triclinic C7H5AlCl2O2 [P-1] | DFT-HSE06 | calculated bandgap energy 4.09 eV
monoclinic Al3GaP2Sb2 [Pm] | DFT-PBEsol | calculated bandgap energy 0.00 eV
triclinic CrO5P [P-1] | DFT-HSE06 | calculated bandgap energy 1.80 eV
Zr0.938Ru0.062O2 [P2_1/c], substitutionally disordered alloy | DFT-HSE06 | calculated bandgap energy 2.31 eV
monoclinic As4Ni3PdZr3 [Pm] | DFT-HSE06 | calculated bandgap energy 0.00 eV
tetragonal C4HgN4S4V [I-4] | MS-B86bl | calculated bandgap energy 0.00 eV
orthorhombic NiO6RuTa [Cmmm] | r2SCAN+U | calculated bandgap energy 0.89 eV
monoclinic GeSSeSn [P2_1/m] | evGW0 | calculated bandgap energy 1.51 eV
rhombohedral S5SeSn3 [R3], -2.25% uniaxial strain along [11-20] | r2SCAN+D3(BJ) | calculated bandgap energy 1.45 eV
Ba0.75Ca0.25WO4 [I41/a], random alloy | DFT-HSE06 | calculated bandgap energy 6.17 eV
triclinic C4H12I4N2 [P-1], at 3 GPa | HISS | calculated bandgap energy 2.98 eV
tetragonal F8Na2SrZr [I-4] | DFT-HSE06 | calculated bandgap energy 8.55 eV